First-principles data

r²SCAN+rVV10 predicts that Rb<sub>2</sub>CeSc<sub>2</sub>S<sub>6</sub> [C2/m] (evaluated at temperature T = 600 K) has an intragranular κ<sub>lat</sub> along the a axis (grain size 100 nm) of 1.1 W/(m K), a b-axis κ<sub>ph</sub> within one 100 nm crystallite of 1.1 W/(m K) and a grain-interior phonon thermal conductivity parallel to c at 100 nm grain size of 0.67 W/(m K).
r²SCAN+rVV10 gives Sr<sub>2</sub>Ta<sub>2</sub>O<sub>7</sub>(010) [Cmcm] covered by SnO<sub>2</sub>(110) [P4<sub>2</sub>/mnm], lattice match 2 an ideal work of separation of 0.517 J/m2, a closest atomic contact across the interface of 2.61 Å and a dipole-induced potential shift at the interface of -0.238 eV.
vdW-DF-C09 gives LaBiO<sub>2</sub>I<sub>2</sub> [P4mm] a calculated E<sub>gap</sub> of 1.41 eV.
r2SCAN predicts that BaPd2AuP [P4/nmm] has a ρ × λ (worst axis) of 37.1 ×10⁻¹⁶ Ω m².